Computed values

SrZnOTe in P63mc; Slack's formula on r²SCAN's elastic constants; κ_L (Slack, 300 K): 3.8 W/(m·K)
orthorhombic Mo2O3(PO4)2 in Fmm2; Slack's formula on r²SCAN's elastic constants; κ_L (Slack, 300 K): 1.1 W/(m·K)